[HSEsol] orthorhombic LiBaInP2 (space group Pmc2_1): calculated VBM–CBM gap = 1.2 eV
[DFT (r2SCAN)] K2CdCr2O8·2H2O (space group P-1): calculated VBM–CBM gap = 3.0 eV
[DFT (r2SCAN)] LiCuSnS3 (space group P21/m): calculated VBM–CBM gap = 0.5 eV
[PBEsol+SOC] NpS2 (space group P4/nmm): calculated VBM–CBM gap = 0.0 eV
[HISS] MgBeZn2Te4 (space group P3m1), (11-20) surface, 6.4 Å film: calculated VBM–CBM gap = 3.1 eV
[DFT (r2SCAN)] monoclinic La4CoSn (space group C2/m): calculated VBM–CBM gap = 0.0 eV
[DFT (r2SCAN)] Hf13Mo3N16 (space group P3m1): calculated VBM–CBM gap = 0.0 eV
[DD-RSH-CAM] tetragonal Rb2NbSeBr4Cl (space group I4mm): calculated VBM–CBM gap = 3.3 eV